DFT results

r2SCAN+rVV10 and r2SCAN gives C4H4Li2O6 [C2221] an elastic constant (C44) of 8.1 GPa, an elastic constant (C55) of 20.5 GPa and an elastic constant (C66) of 14.9 GPa.
HSE06 predicts that a (110) slab of MgB7 (magnesium boride) [Imma] (Mg termination above 2 B, from the bulk band edges) has a surface ionization energy of 5.2 eV.
HSE06+SOC predicts that In0.3125Ga0.6875As0.75Sb0.25/In0.125Al0.5625Ga0.3125As0.375Sb0.625 on InP(001) has an electron barrier from the first layer into the second of 0.869 eV, a hole barrier from the first layer into the second of -0.0698 eV, a computed first layer's gap of 0.495 eV and a computed second layer's gap of 1.29 eV.
r2SCAN gives LuAlO3 (lutetium aluminum oxide) [Imma] a mean Bader basin volume (Lu) of 11.6 Å³, a mean Bader basin volume (Al) of 3.0 Å³ and a mean Bader basin volume (O) of 11.7 Å³.